r2SCAN predicts that Ru2MgBa3O9 [P6_3/mmc] has a shortest Ru–O distance of 1.90 Å, a shortest Mg–O distance of 2.08 Å and a shortest Ba–O distance of 2.89 Å.

r2SCAN gives Ba12MgIn7 [R-3] a shortest Mg–In distance of 3.01 Å and a shortest Ba–In distance of 3.48 Å.

r2SCAN gives In12AuBa2 [P4/nbm] a d_NN(In–In) of 2.86 Å, a shortest Au–In distance of 2.88 Å and a shortest Ba–In distance of 3.65 Å.

r2SCAN+rVV10 predicts that SrAcAgS3 [Cmcm] has a shortest Ag–S distance of 2.53 Å, a shortest Ac–S distance of 2.98 Å and a shortest Sr–S distance of 3.01 Å.

r2SCAN+U predicts that Ba3MgNp2O9 [C2] has a shortest Np–O distance of 2.05 Å, a shortest Mg–O distance of 2.10 Å and a shortest Ba–O distance of 2.86 Å.

r2SCAN predicts that ScMg5Ag4 [P4/mmm] has a shortest Mg–Ag distance of 2.85 Å and a shortest Sc–Mg distance of 3.23 Å.

r2SCAN gives Pt3Rh3Np2 [Pmmm] a shortest Np–Rh distance of 2.85 Å, a d_NN(Pt–Pt) of 2.85 Å and a shortest Rh–Pt distance of 2.85 Å.

r2SCAN gives Sc10Ge3Sb3 [P-62m] a shortest Sc–Ge distance of 2.77 Å, a shortest Sc–Sb distance of 2.82 Å and a d_NN(Sc–Sc) of 2.85 Å.